At the r2SCAN level, Ca11Fe2N10 (Cm) shows a mean Bader basin volume (Ca) of 14.1 Å³, a mean Bader basin volume (Fe) of 16.5 Å³ and a mean Bader basin volume (N) of 21.3 Å³. At the r²SCAN+rVV10 level, BaAg2Cl6 (Immm) shows a mean Bader basin volume (Ag) of 16.5 Å³, a mean Bader basin volume (Ba) of 25.9 Å³ and a mean Bader basin volume (Cl) of 28.2 Å³. At the r2SCAN level, V2W6Mo (P-3m1) shows a mean Bader basin volume (V) of 10.7 Å³, a mean Bader basin volume (W) of 17.0 Å³ and a mean Bader basin volume (Mo) of 14.5 Å³. According to r²SCAN+rVV10, BiSiTe3 (P-31m) has a mean Bader basin volume (Bi) of 27.0 Å³, a mean Bader basin volume (Si) of 16.4 Å³ and a mean Bader basin volume (Te) of 41.6 Å³. At the r2SCAN level, Cu7ZnAl4 (P-1) shows a mean Bader basin volume (Cu) of 14.8 Å³, a mean Bader basin volume (Zn) of 13.6 Å³ and a mean Bader basin volume (Al) of 8.5 Å³. At the r²SCAN+rVV10 level, Ag2AlSnTe4 (I-4) shows a mean Bader basin volume (Ag) of 25.5 Å³, a mean Bader basin volume (Al) of 8.8 Å³, a mean Bader basin volume (Sn) of 29.9 Å³ and a mean Bader basin volume (Te) of 43.3 Å³. According to r2SCAN, La4CoPd (C2/c) has a mean Bader basin volume (La) of 30.3 Å³, a mean Bader basin volume (Co) of 26.6 Å³ and a mean Bader basin volume (Pd) of 33.9 Å³. According to r2SCAN, K2Dy4Cu4Se9 (C2/m) has a mean Bader basin volume (K) of 20.6 Å³, a mean Bader basin volume (Dy) of 16.2 Å³, a mean Bader basin volume (Cu) of 14.6 Å³ and a mean Bader basin volume (Se) of 31.9 Å³. According to r2SCAN, Na8AuHg2 (C2/m) has a mean Bader basin volume (Na) of 13.0 Å³, a mean Bader basin volume (Au) of 66.6 Å³ and a mean Bader basin volume (Hg) of 69.3 Å³. At the r2SCAN level, B13C2 (R-3m) shows a mean Bader basin volume (B) of 6.4 Å³ and a mean Bader basin volume (C) of 14.1 Å³. According to r2SCAN, Sr2Pt3In5 (Cmc21) has a mean Bader basin volume (Sr) of 18.2 Å³, a mean Bader basin volume (Pt) of 28.1 Å³ and a mean Bader basin volume (In) of 22.0 Å³. At the r2SCAN level, Al2Sn2S5 (Pna21) shows a mean Bader basin volume (Al) of 5.2 Å³, a mean Bader basin volume (Sn) of 25.3 Å³ and a mean Bader basin volume (S) of 31.4 Å³.